DFT results

We ran DFT (LDA) on LaGaSe2 (space group Pmn21) and found that its volume of the conventional unit cell is 188.7 Å³ and its number of formula units Z is 2. We ran DFT (LDA) on hexagonal diamond elemental silicon (space group #194) and found that its volume of the conventional unit cell (4 atoms) is 78.92 Å³ and its volume per atom is 19.73 Å³. We ran DFT-r2SCAN on trigonal Cd5MgS4Te2 (space group #156) and found that its volume of the conventional unit cell (Z = 1) is 335.7 Å³ and its volume per atom is 27.97 Å³. We ran DFT-PBEsol on monoclinic Au3PSSe3 (space group #8) and found that its volume of the conventional unit cell (16 atoms) is 360.3 Å³. We ran DFT-r2SCAN on orthorhombic TiWN2 (space group #44) and found that its volume of the conventional unit cell is 78.56 Å³ and its number of atoms in the cell is 8. When tetragonal Ce2Ir3PdSi4 (space group #115) is calculated with PET-OMat-S (machine-learned potential), the volume of the conventional unit cell is 173.5 Å³ and the number of formula units Z is 1. We ran DFT-r2SCAN on monoclinic Ga2MoO5 (space group #14) and found that its volume of the conventional unit cell is 647.0 Å³, its number of formula units Z is 8 and its volume per atom is 10.11 Å³. We ran DFT-r2SCAN on tetragonal Li2MgHfO4 (space group #119) and found that its volume of the conventional unit cell is 156.6 Å³ and its number of formula units Z is 2. When Al3PS6 (space group P31m) is calculated with r²SCAN+rVV10, the volume of the conventional unit cell (10 atoms) is 215.9 Å³. We ran DFT-r2SCAN on YRu4Ge6 (space group I-42m) and found that its volume of the conventional unit cell is 381.7 Å³ and its number of atoms in the cell is 22. We ran DFT-r2SCAN on cubic YPd2Sn (space group #225) and found that its volume of the conventional unit cell is 308.3 Å³, its number of atoms in the cell is 16 and its volume per atom is 19.27 Å³. When tetragonal Fe2CuAl3 (space group #123) is calculated with DFT-r2SCAN (remark: doubtful), the volume of the conventional unit cell (6 atoms) is 75.72 Å³. We ran PET-OMat (a learned potential that was trained on PBE), at its own relaxed structure and not DFT's on brucite MDH (space group #164) and found that its volume of the conventional unit cell (5 atoms) is 42.25 Å³ and its volume per atom is 8.450 Å³. We ran r²SCAN+rVV10 on monoclinic C8H11N3O4 (space group #4) and found that its volume of the conventional unit cell (Z = 2) is 439.4 Å³. We ran DFT-HSE06 on Ba2ScOsO6 (space group Fm-3m) and found that its volume of the conventional unit cell (Z = 4) is 538.4 Å³ and its volume per atom is 13.46 Å³. We ran DFT-r2SCAN on monoclinic GaAl2As3 (space group #8) and found that its volume of the conventional unit cell (12 atoms) is 274.0 Å³ and its volume per atom is 22.83 Å³. We ran DFT-HSE06 on AgCuCdSiTe4 (space group I-4) and found that its volume of the conventional unit cell (16 atoms) is 478.1 Å³. We ran MACE-MPA-0 (machine-learned potential) on monoclinic CaAgO2 (space group #12) (remark: doubtful) and found that its volume of the conventional unit cell (16 atoms) is 221.0 Å³ and its volume per atom is 13.82 Å³. When monoclinic Na15Sn4IO18F2 (space group #3) is calculated with r²SCAN+rVV10, the volume of the conventional unit cell (Z = 1) is 484.0 Å³. We ran PET-OMat-S (machine-learned potential) on orthorhombic PdSn4 (space group #68) and found that its volume of the conventional unit cell is 498.0 Å³, its number of formula units Z is 4 and its volume per atom is 24.90 Å³. When monoclinic LiMnRuCl6 (space group #5) is calculated with r²SCAN+U+rVV10, the volume of the conventional unit cell (Z = 2) is 385.2 Å³. When MgRuIrSn (space group F-43m) is calculated with MACE-MPA-0 (machine-learned potential), the volume of the conventional unit cell (Z = 4) is 255.3 Å³ and the volume per atom is 15.96 Å³. When orthorhombic BaPd3In5 (space group #63) is calculated with DFT-r2SCAN, the volume of the conventional unit cell (36 atoms) is 865.1 Å³. We ran DFT (LDA) on tetragonal Sc2AsBi (space group #123) and found that its volume of the conventional unit cell (Z = 1) is 89.34 Å³. We ran r²SCAN+U+rVV10 on K3NaFeCl6 (space group C2/c) and found that its volume of the conventional unit cell (Z = 4) is 1116 Å³ and its volume per atom is 25.36 Å³. When trigonal TiWC (space group #157) is calculated with r²SCAN+SOC, the volume of the conventional unit cell is 112.4 Å³ and the number of atoms in the cell is 9. We ran DFT-r2SCAN on triclinic Ag2PdSnF8 (space group #2) and found that its volume of the conventional unit cell is 180.9 Å³ and its number of formula units Z is 1. We ran DFT-r2SCAN on monoclinic Ti2VC2 (space group #8) and found that its volume of the conventional unit cell is 229.2 Å³ and its number of formula units Z is 4. When Rb2NaRhF6 (space group Fm-3m) is calculated with MACE-MPA-0 (machine-learned potential), the volume of the conventional unit cell (40 atoms) is 654.5 Å³. We ran r²SCAN+rVV10 on orthorhombic Ga4Sb3As (space group #31) and found that its volume of the conventional unit cell is 429.8 Å³ and its number of formula units Z is 2. When tetragonal Ni2PdPt9 (space group #123) is calculated with DFT-r2SCAN, the volume of the conventional unit cell (12 atoms) is 175.7 Å³. When hexagonal NbVC2 (space group #187) is calculated with optB88-vdW, the volume of the conventional unit cell (4 atoms) is 48.20 Å³ and the volume per atom is 12.05 Å³.